{"formula": "rhombohedral TeO3", "sg": "R-3c", "case": "+3% uniaxial strain along [0001]", "xc": "GGA-PBEsol", "frequency of the lowest Γ-point optical mode (negative values denote imaginary frequencies) [cm^-1]": 192.1}
{"formula": "HfCrPt4", "sg": "Pmmm", "xc": "HSE06", "remark": "not the ground state; doubtful: the run may have ended in a false, metastable or unconverged electronic or spin state", "frequency of the lowest Γ-point optical mode (negative values denote imaginary frequencies) [cm^-1]": -195.3}
{"formula": "trigonal ZnGeSb", "sg": "P-3m1", "xc": "HSE06", "frequency of the lowest Γ-point optical mode (negative values denote imaginary frequencies) [cm^-1]": 23.41}
{"formula": "orthorhombic Ca2MgCo2", "sg": "Immm", "xc": "r²SCAN", "remark": "doubtful: it relaxed to a cell whose proportions differ from the given one's by over 8%", "frequency of the lowest Γ-point optical mode (negative values denote imaginary frequencies) [cm^-1]": -358.0}
{"formula": "tetragonal Ta8Pd", "sg": "I4/mmm", "xc": "PET-MAD-S 1.6 (machine-learned potential)", "frequency of the lowest Γ-point optical mode (negative values denote imaginary frequencies) [cm^-1]": 74.53}
{"formula": "chalcopyrite AgAlSe2", "sg": "I-42d", "measured": "refractive index = 2.47 (chalcopyrite)", "xc": "r²SCAN+D3(BJ)-ATM", "frequency of the lowest Γ-point optical mode (negative values denote imaginary frequencies) [cm^-1]": 25.35, "orientationally averaged electronic relative permittivity ε_r,∞": 6.113, "n_avg (long-wavelength limit, mean over directions)": 2.472}
{"formula": "tetragonal BaMgAsBr", "sg": "P4/nmm", "xc": "HSE06", "frequency of the lowest Γ-point optical mode (negative values denote imaginary frequencies) [cm^-1]": 41.65}
{"formula": "tetragonal Ga3BP4", "sg": "P-4m2", "xc": "r²SCAN", "frequency of the lowest Γ-point optical mode (negative values denote imaginary frequencies) [cm^-1]": 95.14}
{"formula": "ZrSi4C5", "sg": "I-4", "case": "on the lattice of TiSi4C5", "xc": "HSE06", "frequency of the lowest Γ-point optical mode (negative values denote imaginary frequencies) [cm^-1]": 239.7}
{"formula": "trigonal FeTaCSe2", "sg": "P3m1", "xc": "HSE06+D3(BJ)", "frequency of the lowest Γ-point optical mode (negative values denote imaginary frequencies) [cm^-1]": 110.0}
{"formula": "ω-Fe", "sg": "P6/mmm", "xc": "PET-OMat-S (machine-learned potential)", "frequency of the lowest Γ-point optical mode (negative values denote imaginary frequencies) [cm^-1]": 37.70}
{"formula": "tetragonal Sr2Cd2SiGe", "sg": "P4mm", "xc": "GGA-PBEsol", "frequency of the lowest Γ-point optical mode (negative values denote imaginary frequencies) [cm^-1]": 84.60}
{"formula": "tetragonal SrCaO2", "sg": "P4/mmm", "xc": "PET-OMAD-S (machine-learned potential)", "frequency of the lowest Γ-point optical mode (negative values denote imaginary frequencies) [cm^-1]": 116.6}
{"formula": "orthorhombic HgGaF5", "sg": "Immm", "xc": "MACE-MPA-0 (machine-learned potential)", "frequency of the lowest Γ-point optical mode (negative values denote imaginary frequencies) [cm^-1]": -55.42}
{"formula": "orthorhombic Hf3BN2", "sg": "Immm", "case": "-2.25% biaxial strain in the (001) plane", "xc": "HSE06", "frequency of the lowest Γ-point optical mode (negative values denote imaginary frequencies) [cm^-1]": 131.6}
{"formula": "Sr2CdMoO6", "sg": "I4/m", "xc": "SevenNet-0 (machine-learned potential)", "frequency of the lowest Γ-point optical mode (negative values denote imaginary frequencies) [cm^-1]": -95.65}